First-principles data

W on Hf's site in amorphous HfO2 was studied in HSE06 (remark: this method missed its lab check; a learned potential made the glass), where its SD of vertical charge transition level from E_VBM across defect sites (q: +2 → +1) equals 0.26 eV, its SD of vertical charge transition level from E_VBM across defect sites (q: +1 → +2) equals 0.17 eV, its SD of vertical charge transition level from E_VBM across defect sites (q: +1 → 0) equals 0.26 eV, its SD of vertical charge transition level from E_VBM across defect sites (q: 0 → +1) equals 0.26 eV and its SD of vertical charge transition level from E_VBM across defect sites (q: -1 → 0) equals 0.23 eV.
Within HSE06, Te on Al's site in amorphous Al2O3 (remark: this method missed its lab check; a learned potential made the glass; only 3 of 6 sites gave a value; often inside a band) is found to have a SD of vertical charge transition level from E_VBM across defect sites (q: +1 → +2) of 0.15 eV.